First-principles data

Compound & Space group & Theory & Result & measured \\
\hline
orthorhombic W13Mn3 & Amm2, no. 38 & r²SCAN & energy above the convex hull 113 meV/atom; cohesive energy E_c 6.97 eV atom⁻¹; DOS at E_F 0.47 per eV per atom; band-structure Sommerfeld coefficient γ_band 17.9 mJ/(mol K²); density 17.28 g/cm3; DFT+SOC formation energy 0.118 eV atom⁻¹ & - \\
hexagonal AgAuIn2O4 & P-6m2, no. 187 & r²SCAN & energy above the convex hull 19 meV/atom; cohesive energy E_c 4.01 eV atom⁻¹; DOS at E_F 0.02 per eV per atom; band-structure Sommerfeld coefficient γ_band 0.48 mJ/(mol K²); density 8.42 g/cm3; DFT+SOC formation energy -1.200 eV atom⁻¹ & - \\
ω-FeCu2Al7 & - & r²SCAN & energy above the convex hull 9 meV/atom; cohesive energy E_c 3.97 eV atom⁻¹; DOS at E_F 0.24 per eV per atom; band-structure Sommerfeld coefficient γ_band 5.6 mJ/(mol K²); density 4.29 g/cm3 & density 4.3 g/cm³ (tetragonal, β(FeCu)) \\
rhombohedral CoNi2PdAl4 & R-3m, no. 166 & r²SCAN & energy above the convex hull 45 meV/atom; cohesive energy E_c 4.72 eV atom⁻¹; DOS at E_F 0.40 per eV per atom; band-structure Sommerfeld coefficient γ_band 7.52 mJ/(mol K²); density 6.54 g/cm3 & - \\
tetragonal MgHfAgIn & P4mm, no. 99 & r²SCAN & energy above the convex hull 97 meV/atom; cohesive energy E_c 3.47 eV atom⁻¹; DOS at E_F 0.50 per eV per atom; band-structure Sommerfeld coefficient γ_band 4.72 mJ/(mol K²); density 8.77 g/cm3; DFT+SOC formation energy -0.138 eV atom⁻¹ & - \\
tetragonal NbRhPtCu & I-4m2, no. 119 & r²SCAN & energy above the convex hull 0.0 meV/atom; cohesive energy E_c 5.91 eV atom⁻¹; DOS at E_F 0.41 per eV per atom; band-structure Sommerfeld coefficient γ_band 3.88 mJ/(mol K²); density 13.03 g/cm3; DFT+SOC formation energy -0.542 eV atom⁻¹ & - \\
orthorhombic Hf3Ti2Rh3 & Immm, no. 71 & r²SCAN & energy above the convex hull 28 meV/atom; cohesive energy E_c 6.30 eV atom⁻¹; DOS at E_F 0.54 per eV per atom; band-structure Sommerfeld coefficient γ_band 10.24 mJ/(mol K²); density 11.37 g/cm3; DFT+SOC formation energy -0.705 eV atom⁻¹ & - \\
hexagonal ScAgGe & P-62m, no. 189 & r²SCAN & energy above the convex hull 0.0 meV/atom; cohesive energy E_c 4.19 eV atom⁻¹; DOS at E_F 0.15 per eV per atom; band-structure Sommerfeld coefficient γ_band 1.05 mJ/(mol K²); density 6.79 g/cm3 & - \\
monoclinic Ag2ScSn3Se6 & C2/m, no. 12 & r²SCAN & energy above the convex hull 55 meV/atom; cohesive energy E_c 3.53 eV atom⁻¹; DOS at E_F 0.22 per eV per atom; band-structure Sommerfeld coefficient γ_band 6.2 mJ/(mol K²); density 6.22 g/cm3; DFT+SOC formation energy -0.631 eV atom⁻¹ & - \\
tetragonal AgCuZnSnTe4 & I-4, no. 82 & r²SCAN+rVV10 & energy above the convex hull 26 meV/atom; cohesive energy E_c 3.04 eV atom⁻¹; DOS at E_F 0.02 per eV per atom; band-structure Sommerfeld coefficient γ_band 0.48 mJ/(mol K²); density 6.03 g/cm3; DFT+SOC formation energy -0.226 eV atom⁻¹ & - \\
tetragonal FePt2Zn & P4/mmm, no. 123 & r²SCAN & energy above the convex hull 2 meV/atom; cohesive energy E_c 4.86 eV atom⁻¹; DOS at E_F 0.39 per eV per atom; band-structure Sommerfeld coefficient γ_band 3.72 mJ/(mol K²); density 15.12 g/cm3; DFT+SOC formation energy -0.460 eV atom⁻¹ & - \\
hexagonal Y2Fe3Al & P63/mmc, no. 194 & r²SCAN & energy above the convex hull 53 meV/atom; cohesive energy E_c 4.43 eV atom⁻¹; DOS at E_F 0.66 per eV per atom; band-structure Sommerfeld coefficient γ_band 9.36 mJ/(mol K²); density 5.87 g/cm3 & - \\
tetragonal TiPd9Te2 & P4/mmm, no. 123 & r²SCAN & energy above the convex hull 84 meV/atom; cohesive energy E_c 4.18 eV atom⁻¹; DOS at E_F 0.69 per eV per atom; band-structure Sommerfeld coefficient γ_band 19.6 mJ/(mol K²); density 10.76 g/cm3; DFT+SOC formation energy -0.328 eV atom⁻¹ & - \\
Y2Pd4Au3 & C2/m & r²SCAN & energy above the convex hull 86 meV/atom; cohesive energy E_c 4.59 eV atom⁻¹; DOS at E_F 0.34 per eV per atom; band-structure Sommerfeld coefficient γ_band 7.11 mJ/(mol K²); density 11.91 g/cm3; DFT+SOC formation energy -0.710 eV atom⁻¹ & - \\
orthorhombic LaBeGe2 & Cmcm, no. 63 & r²SCAN & energy above the convex hull 18 meV/atom; cohesive energy E_c 4.44 eV atom⁻¹; DOS at E_F 0.31 per eV per atom; band-structure Sommerfeld coefficient γ_band 2.92 mJ/(mol K²); density 6.27 g/cm3 & - \\
tetragonal Cu5SnAs & P4/mmm, no. 123 & r²SCAN & energy above the convex hull 86 meV/atom; cohesive energy E_c 3.60 eV atom⁻¹; DOS at E_F 0.26 per eV per atom; band-structure Sommerfeld coefficient γ_band 4.27 mJ/(mol K²); density 8.33 g/cm3; DFT+SOC formation energy 0.058 eV atom⁻¹ & - \\
tetragonal Ba2Au4Ga3Sn & P-4m2, no. 115 & r²SCAN & energy above the convex hull 3 meV/atom; cohesive energy E_c 3.58 eV atom⁻¹; DOS at E_F 0.56 per eV per atom; band-structure Sommerfeld coefficient γ_band 13.3 mJ/(mol K²); density 9.75 g/cm3; DFT+SOC formation energy -0.639 eV atom⁻¹ & - \\
tetragonal Ta2VB2 & P4/mbm, no. 127 & r²SCAN & energy above the convex hull 0.0 meV/atom; cohesive energy E_c 7.41 eV atom⁻¹; DOS at E_F 0.29 per eV per atom; band-structure Sommerfeld coefficient γ_band 3.40 mJ/(mol K²); density 12.41 g/cm3; DFT+SOC formation energy -0.821 eV atom⁻¹ & - \\
Sc3RhIr2Sn3 & P-62m & r²SCAN & energy above the convex hull 0.0 meV/atom; cohesive energy E_c 5.52 eV atom⁻¹; DOS at E_F 0.44 per eV per atom; band-structure Sommerfeld coefficient γ_band 9.27 mJ/(mol K²); density 9.68 g/cm3; DFT+SOC formation energy -0.891 eV atom⁻¹ & - \\
Sc8Co2In & C2/m & r²SCAN & energy above the convex hull 84 meV/atom; cohesive energy E_c 4.17 eV atom⁻¹; DOS at E_F 0.78 per eV per atom; band-structure Sommerfeld coefficient γ_band 20.2 mJ/(mol K²); density 4.15 g/cm3 & - \\
tetragonal ScTi4Ir5 & P4/mmm, no. 123 & r²SCAN & energy above the convex hull 27 meV/atom; cohesive energy E_c 6.80 eV atom⁻¹; DOS at E_F 0.81 per eV per atom; band-structure Sommerfeld coefficient γ_band 19.2 mJ/(mol K²); density 13.05 g/cm3; DFT+SOC formation energy -0.954 eV atom⁻¹ & - \\
tetragonal PbFe2PaO8 & I-4m2, no. 119 & r²SCAN+U & energy above the convex hull 181 meV/atom; DOS at E_F 0.37 per eV per atom; band-structure Sommerfeld coefficient γ_band 10.4 mJ/(mol K²); density 7.10 g/cm3; DFT+SOC formation energy -1.937 eV atom⁻¹ & - \\
tetragonal LaIr2SnP & P4/nmm, no. 129 & r²SCAN & energy above the convex hull 8 meV/atom; cohesive energy E_c 5.90 eV atom⁻¹; DOS at E_F 0.33 per eV per atom; band-structure Sommerfeld coefficient γ_band 3.85 mJ/(mol K²); density 11.37 g/cm3; DFT+SOC formation energy -0.922 eV atom⁻¹ & - \\
LaRuZn3 & P21/m & r²SCAN & energy above the convex hull 85 meV/atom; cohesive energy E_c 3.18 eV atom⁻¹; DOS at E_F 0.46 per eV per atom; band-structure Sommerfeld coefficient γ_band 5.40 mJ/(mol K²); density 8.08 g/cm3 & - \\
Ba3Ag8Zn3 & Immm & r²SCAN & energy above the convex hull 65 meV/atom; cohesive energy E_c 2.57 eV atom⁻¹; DOS at E_F 0.38 per eV per atom; band-structure Sommerfeld coefficient γ_band 12.7 mJ/(mol K²); density 7.34 g/cm3 & - \\
orthorhombic ZrTaGa2 & Pnma, no. 62 & r²SCAN & energy above the convex hull 94 meV/atom; cohesive energy E_c 5.30 eV atom⁻¹; DOS at E_F 0.41 per eV per atom; band-structure Sommerfeld coefficient γ_band 3.84 mJ/(mol K²); density 9.62 g/cm3; DFT+SOC formation energy -0.468 eV atom⁻¹ & - \\
orthorhombic La4InBiO & Cmcm, no. 63 & r²SCAN+rVV10 & energy above the convex hull 81 meV/atom; cohesive energy E_c 5.02 eV atom⁻¹; DOS at E_F 0.70 per eV per atom; band-structure Sommerfeld coefficient γ_band 11.48 mJ/(mol K²); density 7.12 g/cm3; DFT+SOC formation energy -1.448 eV atom⁻¹ & - \\
orthorhombic Ba2BiMgSe5 & Cmc21, no. 36 & r²SCAN+rVV10 & energy above the convex hull 91 meV/atom; cohesive energy E_c 3.94 eV atom⁻¹; DOS at E_F 0.59 per eV per atom; band-structure Sommerfeld coefficient γ_band 12.51 mJ/(mol K²); density 5.62 g/cm3; DFT+SOC formation energy -1.426 eV atom⁻¹ & - \\
triclinic Ta3CoN & P-1, no. 2 & r²SCAN & energy above the convex hull 57 meV/atom; cohesive energy E_c 7.35 eV atom⁻¹; DOS at E_F 0.67 per eV per atom; band-structure Sommerfeld coefficient γ_band 7.90 mJ/(mol K²); density 15.04 g/cm3; DFT+SOC formation energy -0.675 eV atom⁻¹ & - \\
tetragonal LaIn2Ge & P4/mmm, no. 123 & r²SCAN & energy above the convex hull 51 meV/atom; cohesive energy E_c 3.69 eV atom⁻¹; DOS at E_F 0.43 per eV per atom; band-structure Sommerfeld coefficient γ_band 4.00 mJ/(mol K²); density 7.23 g/cm3 & - \\
tetragonal TiPd6Ag & P4/mmm, no. 123 & r²SCAN & energy above the convex hull 19 meV/atom; cohesive energy E_c 4.39 eV atom⁻¹; DOS at E_F 0.74 per eV per atom; band-structure Sommerfeld coefficient γ_band 13.92 mJ/(mol K²); density 10.9 g/cm3 & - \\
monoclinic YZrTe3 & P21/m, no. 11 & r²SCAN+rVV10 & energy above the convex hull 95 meV/atom; cohesive energy E_c 4.85 eV atom⁻¹; DOS at E_F 0.13 per eV per atom; band-structure Sommerfeld coefficient γ_band 1.50 mJ/(mol K²); density 6.31 g/cm3; DFT+SOC formation energy -1.279 eV atom⁻¹ & - \\